Calculated properties

compound & space group & functional & remark & result \\
\hline
GdNpO4 & P4/mmm, no. 123 & r2SCAN shifted to the HSE06 gap & - & computed onset above band gap 0.54 eV; onset of direct absorption at 10 per μm 2.69 eV; direct absorption at 589 nm 0.00 per μm; efficiency of an ideal solar cell 0.5 μm thick by direct absorption 10.3 % \\
RaMnO2 & P3121 & r2SCAN+U shifted to the HSE06 gap & - & computed onset above band gap 0.52 eV; onset of direct absorption at 10 per μm 3.57 eV; direct absorption at 589 nm 0.00 per μm; efficiency of an ideal solar cell 0.5 μm thick by direct absorption 6.9 % \\
FeKO4Pd & P2/m, no. 10 & r2SCAN+U shifted to the HSE06 gap & - & computed onset above band gap 0.53 eV; onset of direct absorption at 10 per μm 3.72 eV; direct absorption at 589 nm 0.00 per μm; efficiency of an ideal solar cell 0.5 μm thick by direct absorption 3.1 % \\
Ba2MnNbO6 & I4/mmm & r2SCAN+U shifted to the HSE06 gap & - & computed onset above band gap 0.45 eV; onset of direct absorption at 10 per μm 4.57 eV; direct absorption at 589 nm 0.00 per μm; efficiency of an ideal solar cell 0.5 μm thick by direct absorption 4.7 % \\
LaAgMgTe3 & P21/m & r2SCAN+rVV10 shifted to the HSE06 gap & - & computed onset above band gap 0.19 eV; onset of direct absorption at 10 per μm 2.37 eV; direct absorption at 589 nm 4.1 per μm; efficiency of an ideal solar cell 0.5 μm thick by direct absorption 22.5 % \\
2H-Se2Ta & - & r2SCAN+rVV10 shifted to the HSE06 gap & - & computed onset above band gap 0.01 eV; onset of direct absorption at 10 per μm 0.65 eV; direct absorption at 589 nm 11 per μm; efficiency of an ideal solar cell 0.5 μm thick by direct absorption 14.9 % \\
CdO9P2V2 & Pnma, no. 62 & r2SCAN+U shifted to the HSE06 gap & - & computed onset above band gap 0.13 eV; direct absorption at 589 nm 0.00 per μm; efficiency of an ideal solar cell 0.5 μm thick by direct absorption 7.8 % \\
C18H12N2O2 & P-1, no. 2 & r2SCAN+rVV10 shifted to the HSE06 gap & - & computed onset above band gap 0.01 eV; onset of direct absorption at 10 per μm 1.87 eV; efficiency of an ideal solar cell 0.5 μm thick by direct absorption 18.5 % \\
AgNa2NbS4 & I-42m, no. 121 & r2SCAN shifted to the HSE06 gap & - & computed onset above band gap 0.19 eV; onset of direct absorption at 10 per μm 2.64 eV; direct absorption at 589 nm 0.00 per μm; efficiency of an ideal solar cell 0.5 μm thick by direct absorption 13.2 % \\
Mn3O8Sn & P2, no. 3 & r2SCAN+U shifted to the HSE06 gap & - & computed onset above band gap 0.20 eV; onset of direct absorption at 10 per μm 2.98 eV; direct absorption at 589 nm 0.00 per μm; efficiency of an ideal solar cell 0.5 μm thick by direct absorption 12.5 % \\
Cs3Te6Th2Tl & C2/m, no. 12 & r2SCAN+rVV10 shifted to the HSE06 gap & - & computed onset above band gap 0.81 eV; onset of direct absorption at 10 per μm 2.31 eV; direct absorption at 589 nm 0.64 per μm; efficiency of an ideal solar cell 0.5 μm thick by direct absorption 14.4 % \\
LiRb3S8U3 & R-3m, no. 166 & r2SCAN+rVV10 shifted to the HSE06 gap & - & computed onset above band gap 0.03 eV; onset of direct absorption at 10 per μm 2.46 eV; direct absorption at 589 nm 0.00 per μm; efficiency of an ideal solar cell 0.5 μm thick by direct absorption 14.2 % \\
Li4ScSe8Tm3 & R-3m, no. 166 & r2SCAN shifted to the HSE06 gap & 4f levels left out & computed onset above band gap 0.57 eV; onset of direct absorption at 10 per μm 3.52 eV; direct absorption at 589 nm 0.00 per μm; efficiency of an ideal solar cell 0.5 μm thick by direct absorption 6.6 % \\
IrMgO6Y2 & R3, no. 146 & r2SCAN shifted to the HSE06 gap & - & computed onset above band gap 0.02 eV; onset of direct absorption at 10 per μm 1.71 eV; direct absorption at 589 nm 18 per μm; efficiency of an ideal solar cell 0.5 μm thick by direct absorption 25.0 % \\
Ba2MgZrS5 & Cmc21 & r2SCAN+rVV10 shifted to the HSE06 gap & - & computed onset above band gap 0.46 eV; onset of direct absorption at 10 per μm 3.28 eV; direct absorption at 589 nm 0.022 per μm; efficiency of an ideal solar cell 0.5 μm thick by direct absorption 11.8 % \\
Cl2NbSSe & P-1, no. 2 & r2SCAN+rVV10 shifted to the HSE06 gap & - & computed onset above band gap 0.24 eV; onset of direct absorption at 10 per μm 3.47 eV; direct absorption at 589 nm 0.00 per μm; efficiency of an ideal solar cell 0.5 μm thick by direct absorption 10.6 % \\
C12H36Cl2MoP4 & I-42m, no. 121 & r2SCAN+rVV10 shifted to the HSE06 gap & - & computed onset above band gap 0.06 eV; onset of direct absorption at 10 per μm 4.54 eV; direct absorption at 589 nm 0.00 per μm; efficiency of an ideal solar cell 0.5 μm thick by direct absorption 2.6 % \\
Br2I2PbRb2 & I4/mmm, no. 139 & r2SCAN shifted to the HSE06 gap + SOC & - & computed onset above band gap 0.00 eV; onset of direct absorption at 10 per μm 3.02 eV; direct absorption at 589 nm 4.3 per μm; efficiency of an ideal solar cell 0.5 μm thick by direct absorption 27.2 % \\
hexagonal antiperovskite Ba3BiN & - & r2SCAN+rVV10 shifted to the HSE06 gap & - & computed onset above band gap 0.19 eV; onset of direct absorption at 10 per μm 1.92 eV; direct absorption at 589 nm 15 per μm; efficiency of an ideal solar cell 0.5 μm thick by direct absorption 26.3 % \\
MoS2Se2W & P-6m2, no. 187 & r2SCAN+rVV10 shifted to the HSE06 gap & - & computed onset above band gap 0.92 eV; onset of direct absorption at 10 per μm 2.15 eV; direct absorption at 589 nm 7.8 per μm; efficiency of an ideal solar cell 0.5 μm thick by direct absorption 11.7 % \\
Ag2HK3O14P4 & P-1, no. 2 & r2SCAN shifted to the HSE06 gap & - & computed onset above band gap 0.01 eV; onset of direct absorption at 10 per μm 2.48 eV; direct absorption at 589 nm 0.00 per μm; efficiency of an ideal solar cell 0.5 μm thick by direct absorption 9.7 % \\
Br9Os2Rb3 & P6_3/mmc, no. 194 & r2SCAN+rVV10 shifted to the HSE06 gap & - & computed onset above band gap 0.20 eV; onset of direct absorption at 10 per μm 3.23 eV; direct absorption at 589 nm 1.6 per μm; efficiency of an ideal solar cell 0.5 μm thick by direct absorption 17.4 % \\
AgO8S2Zn & C2/m, no. 12 & r2SCAN shifted to the HSE06 gap & - & computed onset above band gap 0.28 eV; onset of direct absorption at 10 per μm 1.86 eV; direct absorption at 589 nm 27 per μm; efficiency of an ideal solar cell 0.5 μm thick by direct absorption 22.9 % \\
Bi2S6Sr5Te2 & P-3m1, no. 164 & r2SCAN shifted to the HSE06 gap + SOC & - & computed onset above band gap 0.03 eV; onset of direct absorption at 10 per μm 1.73 eV; direct absorption at 589 nm 14 per μm; efficiency of an ideal solar cell 0.5 μm thick by direct absorption 21.4 % \\